Computed values

Crystal; Symmetry; Method; Average volume per atom [Å^3/atom]
CsTlSn2Cl6; C2/c; r²SCAN+rVV10; 32.6
SbGaO3; P4mm; rev-vdW-DF2; 12.6
Ta2Nb2C3; C2/m; r2SCAN meta-GGA; 12.5
Y5Rh4Ir; P4/mmm; r2SCAN meta-GGA; 19.9